| Compound | Space group | Theory | Net spin moment (with spin-orbit coupling) [μB per formula unit] |
|---|---|---|---|
| trigonal Ba6IrAg | P-31c, No. 163 | r2SCAN | 0.60 |